Task: estimate the PBEsol result for trigonal LiAl(TeO3)2 (P3m1).
Answer: cell volume V (Z = 1) 131.8 Å³

Task: estimate the r2SCAN+U result for orthorhombic FeAlTiO5 (Cmc21).
Answer: cell volume V (Z = 4) 345.9 Å³